At the r2SCAN level, hexagonal MgRh$_{6}$Sb$_{4}$ (space group P-6m2) shows a Bader partial charge averaged over Mg sites of 1.62 e, a Bader partial charge averaged over Rh sites of -0.49 e and a Bader partial charge averaged over Sb sites of 0.34 e. At the r2SCAN level, orthorhombic yttrium oxide fluoride (YOF) (space group Pbca) shows a Bader partial charge averaged over Y sites of 2.29 e, a Bader partial charge averaged over O sites of -1.44 e and a Bader partial charge averaged over F sites of -0.85 e. According to r2SCAN, Sr2YGaS5 (space group Cmc21) has a Bader partial charge averaged over Sr sites of 1.56 e, a Bader partial charge averaged over Y sites of 2.02 e, a Bader partial charge averaged over Ga sites of 1.27 e and a Bader partial charge averaged over S sites of -1.28 e. At the r2SCAN level, cubic Sc$_{2}$RuCu (space group Fm-3m) shows a Bader partial charge averaged over Sc sites of 1.49 e, a Bader partial charge averaged over Ru sites of -1.95 e and a Bader partial charge averaged over Cu sites of -1.03 e. At the r²SCAN+rVV10 level, C6H6ClNO2S (space group Cc) shows a Bader partial charge averaged over C sites of -0.02 e, a Bader partial charge averaged over H sites of 0.23 e, a Bader partial charge averaged over O sites of -1.40 e, a Bader partial charge averaged over N sites of -1.48 e, a Bader partial charge averaged over S sites of 3.24 e and a Bader partial charge averaged over Cl sites of -0.23 e. According to r2SCAN, monoclinic Ba$_{2}$PrPaO$_{6}$ (space group P2$_{1}$/c) has a Bader partial charge averaged over Ba sites of 1.57 e, a Bader partial charge averaged over Pr sites of 2.19 e, a Bader partial charge averaged over Pa sites of 2.89 e and a Bader partial charge averaged over O sites of -1.37 e. At the r2SCAN level, cubic MgGa$_{7}$ (space group Fm-3m) shows a Bader partial charge averaged over Mg sites of 1.57 e and a Bader partial charge averaged over Ga sites of -0.22 e. According to r²SCAN+rVV10, tetragonal Zn$_{2}$InSb$_{2}$ (space group I4/mmm) has a Bader partial charge averaged over Zn sites of 0.22 e, a Bader partial charge averaged over In sites of 0.47 e and a Bader partial charge averaged over Sb sites of -0.45 e. At the r2SCAN level, orthorhombic CaZn$_{3}$O$_{4}$ (space group Amm2) shows a Bader partial charge averaged over Ca sites of 1.55 e, a Bader partial charge averaged over Zn sites of 1.25 e and a Bader partial charge averaged over O sites of -1.32 e. At the r²SCAN+rVV10 level, tetragonal cadmium monosulfide (CdS) (space group P4$_{2}$/mnm) shows a Bader partial charge averaged over Cd sites of 0.95 e and a Bader partial charge averaged over S sites of -0.95 e. At the r2SCAN level, tetragonal BaPd$_{2}$GaSn (space group P4/nmm) shows a Bader partial charge averaged over Ba sites of 1.28 e, a Bader partial charge averaged over Pd sites of -0.81 e, a Bader partial charge averaged over Ga sites of 0.20 e and a Bader partial charge averaged over Sn sites of 0.15 e. According to r²SCAN+rVV10, monoclinic RbGeSbS$_{4}$ (space group P2$_{1}$/c) has a Bader partial charge averaged over Rb sites of 0.85 e, a Bader partial charge averaged over Ge sites of 1.41 e, a Bader partial charge averaged over Sb sites of 1.30 e and a Bader partial charge averaged over S sites of -0.89 e. According to r2SCAN, monoclinic RhIr$_{2}$Sn$_{4}$ (space group C2/m) has a Bader partial charge averaged over Rh sites of -0.76 e, a Bader partial charge averaged over Ir sites of -1.05 e and a Bader partial charge averaged over Sn sites of 0.72 e. At the r²SCAN+rVV10 level, rhombohedral Hg$_{2}$SnBr$_{2}$ (space group R-3m) shows a Bader partial charge averaged over Hg sites of 0.02 e, a Bader partial charge averaged over Sn sites of 1.15 e and a Bader partial charge averaged over Br sites of -0.59 e. At the r2SCAN level, Ti6SnSb (space group Amm2) shows a Bader partial charge averaged over Ti sites of 0.58 e, a Bader partial charge averaged over Sn sites of -1.71 e and a Bader partial charge averaged over Sb sites of -1.76 e. At the r²SCAN+U level, monoclinic Cu$_{2}$RuO$_{5}$ (space group C2/m) shows a Bader partial charge averaged over Cu sites of 1.25 e, a Bader partial charge averaged over Ru sites of 2.13 e and a Bader partial charge averaged over O sites of -0.93 e. According to r²SCAN+rVV10, rhombohedral Ga$_{2}$BiAs (space group R3m) has a Bader partial charge averaged over Ga sites of 0.51 e, a Bader partial charge averaged over Bi sites of -0.32 e and a Bader partial charge averaged over As sites of -0.70 e. According to r²SCAN+rVV10, triclinic Dy$_{6}$NiCl$_{10}$ (space group P-1) has a Bader partial charge averaged over Dy sites of 1.73 e, a Bader partial charge averaged over Ni sites of -2.64 e and a Bader partial charge averaged over Cl sites of -0.78 e. According to r2SCAN, tetragonal CaRh$_{2}$As$_{2}$ (space group I4/mmm) has a Bader partial charge averaged over Ca sites of 1.44 e, a Bader partial charge averaged over Rh sites of -0.38 e and a Bader partial charge averaged over As sites of -0.34 e. According to r2SCAN, La6In5Al (space group Immm) has a Bader partial charge averaged over La sites of 1.17 e, a Bader partial charge averaged over In sites of -1.16 e and a Bader partial charge averaged over Al sites of -1.24 e. According to r²SCAN+rVV10, monoclinic CaIn$_{4}$Bi$_{2}$ (space group P2$_{1}$/c) has a Bader partial charge averaged over Ca sites of 1.36 e, a Bader partial charge averaged over In sites of -0.06 e and a Bader partial charge averaged over Bi sites of -0.57 e. According to r²SCAN+rVV10, monoclinic Cs$_{3}$NaTh$_{2}$S$_{6}$ (space group C2/m) has a Bader partial charge averaged over Cs sites of 0.79 e, a Bader partial charge averaged over Na sites of 0.87 e, a Bader partial charge averaged over Th sites of 2.38 e and a Bader partial charge averaged over S sites of -1.33 e. According to r²SCAN+rVV10, orthorhombic AgBi$_{2}$SbS$_{5}$ (space group Cmc2$_{1}$) has a Bader partial charge averaged over Ag sites of 0.43 e, a Bader partial charge averaged over Bi sites of 1.33 e, a Bader partial charge averaged over Sb sites of 1.22 e and a Bader partial charge averaged over S sites of -0.86 e. According to r2SCAN, Pt7Sn3 (space group C2/m) has a Bader partial charge averaged over Pt sites of -0.49 e and a Bader partial charge averaged over Sn sites of 1.14 e. At the r2SCAN level, orthorhombic YAgO$_{3}$ (space group Pbcm) shows a Bader partial charge averaged over Ag sites of 1.15 e, a Bader partial charge averaged over Y sites of 2.28 e and a Bader partial charge averaged over O sites of -1.14 e. According to r²SCAN+rVV10, rhombohedral PbGe$_{2}$I$_{6}$ (space group R-3m) has a Bader partial charge averaged over Pb sites of 0.95 e, a Bader partial charge averaged over Ge sites of 0.76 e and a Bader partial charge averaged over I sites of -0.41 e. According to r2SCAN, monoclinic Ba$_{6}$Sr$_{3}$In (space group P2$_{1}$/m) has a Bader partial charge averaged over Ba sites of 0.47 e and a Bader partial charge averaged over In sites of -1.98 e. According to r²SCAN+U, triclinic ZnMnP$_{2}$O$_{7}$ (space group P-1) has a Bader partial charge averaged over Zn sites of 1.45 e, a Bader partial charge averaged over Mn sites of 1.61 e, a Bader partial charge averaged over P sites of 3.88 e and a Bader partial charge averaged over O sites of -1.55 e. At the r2SCAN level, rhombohedral Rh$_{3}$S$_{8}$ (space group R-3) shows a Bader partial charge averaged over Rh sites of 0.54 e and a Bader partial charge averaged over S sites of -0.20 e. According to r2SCAN, orthorhombic BaYCuO$_{3}$ (space group Cmcm) has a Bader partial charge averaged over Ba sites of 1.50 e, a Bader partial charge averaged over Y sites of 2.20 e, a Bader partial charge averaged over Cu sites of 0.45 e and a Bader partial charge averaged over O sites of -1.38 e. According to r²SCAN+rVV10, GdSbSe (space group P4/nmm) has a Bader partial charge averaged over Gd sites of 1.76 e, a Bader partial charge averaged over Sb sites of -0.49 e and a Bader partial charge averaged over Se sites of -1.27 e. According to r2SCAN, orthorhombic Bi$_{3}$InO$_{7}$ (space group C222$_{1}$) has a Bader partial charge averaged over Bi sites of 2.13 e, a Bader partial charge averaged over In sites of 1.99 e and a Bader partial charge averaged over O sites of -1.20 e.